Simulation summary

Formula	Symmetry	Method	Remark	Result
rhombohedral Sc3TiRu4	R-3m	r2SCAN	-	calculated E_g 0.00 eV
monoclinic ErMoB3	P21/m	r2SCAN	-	interband part of Im ε(ω) at a photon energy of 3 eV 12; interband part of Im ε(ω) at a photon energy of 5 eV 9.2
cubic ZnGaCr4S8	F-43m	r2SCAN	metallic, and in good metals electrons carry most of the heat	PBEsol Wiedemann-Franz electronic thermal conductivity κ_el at 300 K 11 W/(m K); ratio of bulk modulus to shear modulus 1.98; longitudinal acoustic velocity 6.04 km s⁻¹; v_t 3.32 km s⁻¹; mean sound velocity v_m 3.70 km s⁻¹; Debye characteristic temperature 420 K; minimum lattice thermal conductivity 1.0 W/(m K)
orthorhombic PdPt3Si2	Pmc21	r2SCAN	-	EFG V_zz (Pd) -2.44 ×10²¹ V/m²; Pd NQCC (absolute value) 38.9 MHz; highest nuclear quadrupole resonance frequency of palladium 11.4 MHz